DFT results

r2SCAN+rVV10 predicts that LiGeTe2 (space group P-1, triclinic) has a gap slope with pressure of -90.3 meV/GPa, a theoretical gap slope with log volume of 1.94 eV, a theoretical least direct gap slope with log volume of -0.32 eV and a hydrostatic bulk modulus of 21.5 GPa.
r2SCAN meta-GGA gives Ag3CuO2 (space group R-3m) a gap slope with pressure of 5.5 meV/GPa, a theoretical gap slope with log volume of -0.45 eV, a theoretical least direct gap slope with log volume of -0.45 eV and a hydrostatic bulk modulus of 82.0 GPa.
r2SCAN+rVV10 gives C7H6HgI2N2 (space group P21/c, monoclinic) a gap slope with pressure of 81.2 meV/GPa, a theoretical gap slope with log volume of -0.97 eV, a theoretical least direct gap slope with log volume of -2.73 eV and a hydrostatic bulk modulus of 12.0 GPa.
r2SCAN+rVV10 gives TeSe2 (space group R-3m, rhombohedral) a gap slope with pressure of -95.9 meV/GPa, a theoretical gap slope with log volume of 2.54 eV, a theoretical least direct gap slope with log volume of 3.86 eV and a hydrostatic bulk modulus of 26.5 GPa.
r2SCAN meta-GGA predicts that Y3CoAlS7 (space group P63) has a gap slope with pressure of -50.8 meV/GPa, a theoretical gap slope with log volume of 3.35 eV, a theoretical least direct gap slope with log volume of 3.27 eV, a log moment slope with log volume of -0.02 and a hydrostatic bulk modulus of 65.9 GPa.
r2SCAN meta-GGA predicts that NaTiO(AsO4) (space group P21/c, monoclinic) has a gap slope with pressure of -9.0 meV/GPa, a theoretical gap slope with log volume of 0.73 eV and a hydrostatic bulk modulus of 81.7 GPa.
r2SCAN meta-GGA predicts that NaCe3GeS7 (space group P63) has a gap slope with pressure of -18.2 meV/GPa, a theoretical gap slope with log volume of 1.15 eV, a theoretical least direct gap slope with log volume of 1.16 eV, a log moment slope with log volume of 0.10 and a hydrostatic bulk modulus of 63.2 GPa.
r2SCAN+U predicts that MgNiF5 (space group C2/c, monoclinic) has a gap slope with pressure of 0.9 meV/GPa, a theoretical gap slope with log volume of -0.07 eV, a theoretical least direct gap slope with log volume of -0.58 eV, a log moment slope with log volume of 0.48 and a hydrostatic bulk modulus of 83.2 GPa.
r2SCAN meta-GGA gives Cu2O(SeO4) (space group C2/c, monoclinic) a gap slope with pressure of -59.5 meV/GPa, a theoretical gap slope with log volume of 4.08 eV, a theoretical least direct gap slope with log volume of 0.07 eV, a log moment slope with log volume of 0.27 and a hydrostatic bulk modulus of 68.6 GPa.
r2SCAN+rVV10 gives C9H6N6 (space group P-1, triclinic) a gap slope with pressure of -154 meV/GPa, a theoretical gap slope with log volume of 1.96 eV, a theoretical least direct gap slope with log volume of 1.86 eV and a hydrostatic bulk modulus of 12.7 GPa.
r2SCAN+rVV10 gives C12H12BN8Tl (space group P-1) a gap slope with pressure of -208 meV/GPa, a theoretical gap slope with log volume of 2.79 eV, a theoretical least direct gap slope with log volume of 2.46 eV and a hydrostatic bulk modulus of 13.4 GPa.
r2SCAN meta-GGA gives TiO2 (space group C2/m, monoclinic) a gap slope with pressure of 8.3 meV/GPa, a theoretical gap slope with log volume of -1.30 eV, a theoretical least direct gap slope with log volume of -0.99 eV and a hydrostatic bulk modulus of 158 GPa. As measured, TiO2 (rutile, P42/mnm) has a pressure slope of the gap of 11.9 meV/GPa (298 K, indirect edge, wavelength-modulated absorption) and a bulk modulus of 210.6 GPa (298 K, Reuss value from single-crystal elastic constants).
r2SCAN meta-GGA gives NaAg4F5 (space group I4/m, tetragonal) a gap slope with pressure of -15.5 meV/GPa, a theoretical gap slope with log volume of 0.99 eV, a theoretical least direct gap slope with log volume of 1.77 eV and a hydrostatic bulk modulus of 63.5 GPa.
r2SCAN meta-GGA gives Gd7LuO12 (space group I212121, orthorhombic) a gap slope with pressure of 9.4 meV/GPa, a theoretical gap slope with log volume of -1.36 eV, a theoretical least direct gap slope with log volume of -1.84 eV, a log moment slope with log volume of 0.02 and a hydrostatic bulk modulus of 144 GPa.
r2SCAN meta-GGA predicts that low-temperature monoclinic BaBiO3 (space group P21/c, monoclinic) has a gap slope with pressure of 0.9 meV/GPa, a theoretical gap slope with log volume of -0.10 eV, a theoretical least direct gap slope with log volume of -1.18 eV and a hydrostatic bulk modulus of 118 GPa. Measurements on BaBiO3 (C2/m) find a bulk modulus of 157 GPa (high-pressure X-ray diffraction).
r2SCAN+U predicts that MgCoSiO4 (space group Pnma, orthorhombic) has a gap slope with pressure of -11.2 meV/GPa, a theoretical gap slope with log volume of 1.55 eV, a theoretical least direct gap slope with log volume of 1.55 eV, a log moment slope with log volume of 0.05 and a hydrostatic bulk modulus of 139 GPa.